Y<sub>8</sub>Pd<sub>2</sub>Zn (No. 12); r2SCAN meta-GGA; resistivity times mean free path along worst axis 32.8 ×10⁻¹⁶ Ω m²; spin polarisation of current -2 %
ScMnRh<sub>2</sub> (No. 123); r2SCAN meta-GGA; resistivity times mean free path along worst axis 14.4 ×10⁻¹⁶ Ω m²; spin polarisation of current -14 %
YCuC (C2/m); r2SCAN meta-GGA; resistivity times mean free path along worst axis 24.0 ×10⁻¹⁶ Ω m²
Zr<sub>6</sub>N (No. 162); r2SCAN meta-GGA; resistivity times mean free path along worst axis 24.7 ×10⁻¹⁶ Ω m²
Eu<sub>2</sub>Cu<sub>5</sub>Al<sub>5</sub> (No. 47); r2SCAN meta-GGA; resistivity times mean free path along worst axis 18.8 ×10⁻¹⁶ Ω m²
SrRhZnGa (No. 160); r2SCAN meta-GGA; resistivity times mean free path along worst axis 37.6 ×10⁻¹⁶ Ω m²
Fe<sub>4</sub>Co<sub>8</sub>GaGe<sub>3</sub> (No. 166); r2SCAN meta-GGA; resistivity times mean free path along worst axis 20.8 ×10⁻¹⁶ Ω m²; spin polarisation of current 100 %
La<sub>4</sub>As<sub>3</sub>Se (No. 13); r²SCAN+rVV10; resistivity times mean free path along worst axis 32.2 ×10⁻¹⁶ Ω m²
ordered Ba<sub>0.25</sub>Sr<sub>0.75</sub>Mg (No. 123); r2SCAN meta-GGA; resistivity times mean free path along worst axis 29.7 ×10⁻¹⁶ Ω m²
Pd<sub>8</sub>Al<sub>2</sub>S (No. 12); r2SCAN meta-GGA; resistivity times mean free path along worst axis 27.5 ×10⁻¹⁶ Ω m²
Rh<sub>2</sub>PtAl (No. 65); r2SCAN meta-GGA; resistivity times mean free path along worst axis 8.76 ×10⁻¹⁶ Ω m²
Y<sub>5</sub>Mg<sub>4</sub>Cu (No. 123); r2SCAN meta-GGA; resistivity times mean free path along worst axis 19.2 ×10⁻¹⁶ Ω m²; spin polarisation of current -7 %
CaGa6Al2 (Immm); r2SCAN meta-GGA; resistivity times mean free path along worst axis 21.3 ×10⁻¹⁶ Ω m²
YPtGe<sub>2</sub> (No. 63); r2SCAN meta-GGA; resistivity times mean free path along worst axis 32.3 ×10⁻¹⁶ Ω m²
FeNiZn<sub>2</sub> (No. 123); r2SCAN meta-GGA; resistivity times mean free path along worst axis 11.2 ×10⁻¹⁶ Ω m²; spin polarisation of current 56 %
Co<sub>3</sub>IrTe<sub>8</sub> (No. 12); r²SCAN+rVV10; resistivity times mean free path along worst axis 31.6 ×10⁻¹⁶ Ω m²
LaNi<sub>4</sub>Ge<sub>2</sub> (No. 166); r2SCAN meta-GGA; resistivity times mean free path along worst axis 19.7 ×10⁻¹⁶ Ω m²
AcPtSn<sub>2</sub> (No. 63); r2SCAN meta-GGA; resistivity times mean free path along worst axis 40.0 ×10⁻¹⁶ Ω m²
PtIn<sub>4</sub> (No. 139); r2SCAN meta-GGA; resistivity times mean free path along worst axis 11.3 ×10⁻¹⁶ Ω m²
Fe<sub>5</sub>IrPt<sub>2</sub> (No. 139); r2SCAN meta-GGA; resistivity times mean free path along worst axis 11.0 ×10⁻¹⁶ Ω m²; spin polarisation of current 63 %
Y<sub>2</sub>Ni<sub>2</sub>Pt<sub>5</sub>Ga (No. 127); r2SCAN meta-GGA; resistivity times mean free path along worst axis 21.8 ×10⁻¹⁶ Ω m²; spin polarisation of current 1 %
SrRh<sub>2</sub>Al<sub>5</sub> (No. 71); r2SCAN meta-GGA; resistivity times mean free path along worst axis 18.9 ×10⁻¹⁶ Ω m²
HfNiZn<sub>5</sub> (No. 123); r2SCAN meta-GGA; resistivity times mean free path along worst axis 14.0 ×10⁻¹⁶ Ω m²
U<sub>2</sub>Mn<sub>12</sub>P<sub>7</sub> (No. 174); r2SCAN meta-GGA; resistivity times mean free path along worst axis 80.0 ×10⁻¹⁶ Ω m²; spin polarisation of current -21 %